ZrSiO$_{4}$ (zirconium orthosilicate) (P2, no. 3)
functional: rigid-ion Morse (force field)
unit-cell volume (Z = 3): 306.3 Å³